- Sc3Hf4Zr in Pmm2: r²SCAN C_abs/V of a small sphere in water (400–700 nm) 14 μm²/μm³, C_abs/V of a small sphere in water (700–1350 nm) 6.1 μm²/μm³
- RbAg3HfS4 in P-43m: r2SCAN+rVV10 shifted to the HSE06 gap long-wavelength refractive index 2.15, ε_∞ 4.64, index of refraction at 589 nm 2.26, E_onset (direct absorption, α = 1/μm) 3.17 eV, calculated absorption edge offset above E_g 0.79 eV, E_onset (direct absorption, α = 10/μm) 4.31 eV
- Ba3Hf2TiO9 in P-3m1, (10-12)-oriented surface, top layer half a plane of O, then Ba3Hf2TiO3, from the bulk band edges: HSE06 surface EA 2.84 eV
- sodium iodide (NaI), neutral V_I, rock-salt, q=0, unpaired electrons: 1: HSE06 (remark: this method missed its lab check) ΔE_f referenced to half a gas-phase I2 molecule 3.74 eV
- Mo(110) on Ga2O3(100) (β-gallia structure): r2SCAN+rVV10 (remark: this method failed a lab check: a work of adhesion's change between two substrates) interface separation energy 1.73 J/m², work of adhesion (capped at twice the metal surface energy) 1.73 J/m², contact angle (CA) 119 degrees
- BaTeWO6 in P3: r²SCAN atomic volume 16.3 Å³ per atom
- Cu2InSe2S in Cc: r²SCAN principal EFG component V_zz at the In site -3.71 ×10²¹ V/m², asymmetry parameter of the electric field gradient at In 0.96, In quadrupolar coupling magnitude 69.3 MHz, In NQR frequency ν_NQR (highest line) 10.6 MHz, principal EFG component V_zz at the S site 4.80 ×10²¹ V/m², asymmetry parameter of the electric field gradient at S 0.09
- Ba3Al3As5 in R-3c: r2SCAN+rVV10 distance to the convex hull 0.0 meV per atom, cohesive energy 4.11 eV per atom, mass density 4.50 g/cc; vs experiment: density 4.499 g/cm³ (rhombohedral, 200 K, from X-ray cell)
- La2PtO4 in Cmce, conduction electrons: HSE06 with spin–orbit coupling peak thermoelectric power factor per relaxation time at 300 K 9.3 ×10¹⁰ W/(m K² s), peak thermoelectric power factor per relaxation time at 600 K 18 ×10¹⁰ W/(m K² s), peak thermoelectric power factor per relaxation time at 900 K 27 ×10¹⁰ W/(m K² s)
- Pd5P8S2 in P21/c: rev-vdW-DF2 heat of formation -0.45 eV per atom
- BaCe4Y4 in I4/mmm: HSE06 average DOS within approximately ±0.2 eV of the Fermi level 1.577 states/eV per atom
- CuHfZrS4 in Imma: r²SCAN atomic volume 19.9 Å³ per atom